Computed values

In<sub>2</sub>Al<sub>4</sub>N<sub>3</sub>As<sub>3</sub> in Cm, monoclinic was studied in DFT-PBEsol, where its heat of formation equals -0.45 eV per atom.
Within DFT-r2SCAN, AuGa intermetallic in Pnma, orthorhombic is found to have an ω<sub>max</sub> of 198 cm⁻¹, a phonon band center of 110 cm⁻¹, an equivalent Debye temperature for the first phonon frequency moment of 211 K, a maximum phonon gap of 0 cm⁻¹, a ZPE of 20.4 meV/atom and a heat capacity per unit mass at constant volume and 298 K of 0.182 J/(g K).
Experiment gives Pb3O4 (red lead, P42/mbc) a band gap of 2.25 eV. Within GW (G0W0@r2SCAN), Pb3O4 in Pbam is found to have a calculated bandgap energy of 2.22 eV.
scandium nickel phosphide (ScNiP) in Pnma, orthorhombic was studied in DFT-r2SCAN, where its Fermi-level density of states equals 0.050 per eV per atom.
BaGeV2O8 in C2/m was studied in DFT-r2SCAN, where its clamped-ion dielectric permittivity ε(∞) equals 3.57, its ionic contribution to the dielectric constant equals 6.89, its RI equals 1.89, its birefringence Δn equals 0.077, its R (below E<sub>g</sub>) equals 0.095 and its optical polarizability equals 19.4 Å³ per formula unit.
ScCu<sub>3</sub> intermetallic in Pm-3n, cubic was studied in DFT-r2SCAN, where its CIE L* equals 85, its redness (a*) equals -2, its b* equals 11 and its chroma C* equals 12.
tantalum nickel boride (TaNi<sub>2</sub>B<sub>2</sub>) in I4/mmm, tetragonal was studied in DFT-r2SCAN, where its stiffness coefficient c<sub>11</sub> equals 487 GPa, its stiffness coefficient c<sub>12</sub> equals 221 GPa, its stiffness coefficient c<sub>13</sub> equals 180 GPa, its stiffness coefficient c<sub>33</sub> equals 548 GPa, its stiffness coefficient c<sub>44</sub> equals 195 GPa and its stiffness coefficient c<sub>66</sub> equals 234 GPa.
alpha-anhydrous magnesium chloride in R-3m, rhombohedral (T = 300 K) was studied in r2SCAN+rVV10, where its phononic part of the thermal conductivity equals 7.5 W m-1 K-1, its κ<sub>L</sub> (isotopically pure) equals 7.6 W m-1 K-1, its phonon thermal conductivity κ<sub>ph</sub> in grains of size 100 nm equals 5.7 W m-1 K-1, its phonon thermal diffusivity equals 4.4 mm²/s, its heat capacity at constant volume (C<sub>v</sub>) equals 1.71 MJ/(m³ K) and its specific-heat-weighted anharmonic phonon linewidth in percent of frequency equals 2.1.